Simulation summary

| Formula | Symmetry | Method | Remark | Magnetic moment [μB/formula unit] |
|---|---|---|---|---|
| GdOBr | P4/nmm | DD-RSH-CAM | other calculations of this phase find no net moment | 7.00 |
| Cu2SrBaS3 | No. 5 | r2SCAN | - | 0.00 |
| Mg3CoO4 | No. 6 | PBEsol | - | 0.00 |
| potassium hexachlorostannate (K2SnCl6) | No. 148 | r²SCAN+rVV10 | - | 0.00 |